Crystal, Symmetry, Method, Result
NaTbS2, R-3m, SevenNet-0 (machine-learned potential), "cell volume (hexagonal axes, Z = 3) 279.3 Å³"
Ir₄Se₃SF₄, "R3m, no. 160", vdW-DF3-opt1, unit cell volume (hexagonal axes) 603.9 Å³; number of formula units Z 3